DFT results

Ta2TiB2 (P4/mbm), (110) face / r²SCAN / WF: 3.64 eV